* ScSeS (space group P-1): r²SCAN mean on site force constant (Sc) 113 N/m, mean on site force constant (Se) 105 N/m, mean on site force constant (S) 120 N/m
* AgCuCdSiTe4 (space group I-4), +2% biaxial strain in the (110) plane, other dimensions held: SevenNet-l3i5 (machine-learned potential) lowest optical phonon at the zone centre (negative if imaginary) 37.39 cm⁻¹
* antiperovskite Nd₃InC: r²SCAN interband ε2 (0.5 eV) 33, interband ε2 (0.75 eV) 29, interband ε2 (1 eV) 19, interband ε2 (1.25 eV) 15, interband ε2 (1.5 eV) 15, interband ε2 (2 eV) 20
* C4H7AgN2O3 (space group C2221): r²SCAN+rVV10 mean Bader basin volume (Ag) 22.9 Å³, mean Bader basin volume (C) 6.0 Å³, mean Bader basin volume (O) 15.1 Å³, mean Bader basin volume (N) 14.4 Å³, mean Bader basin volume (H) 4.0 Å³
* ZrAu3 (space group Pmmn), (100) surface: r²SCAN+rVV10 work function 4.74 eV
* GaAl₃N₄ (space group Pm): HSE06 complexity factor of the holes in HSE06 1.7, hole mass in HSE06, in the lightest direction 1.45 mₑ, hole mass in HSE06, in the heaviest direction 3.18 mₑ, least vertical distance from the holes' band to the next, near its edge, in HSE06 0.01 eV, assured complexity factor of the holes in HSE06 1.7, assured density-of-states mass of the holes in HSE06 2.50 mₑ
* SrCuSF (space group P4/nmm): r²SCAN field gradient Vzz (F) 1.56 ×10²¹ V/m², field gradient's asymmetry (F) 0.00
* VCu₂Zn₃ (space group P4/mmm): r²SCAN unscreened plasma energy of free electrons 5.21 eV, least unscreened plasma energy over polarisations 3.27 eV, lowest plasmon 14.27 eV, plasmonic quality −ε1/ε2 at 633 nm 0.24, sunlight absorbed by an opaque piece 35 %, daylight through a 10 nm film 19 %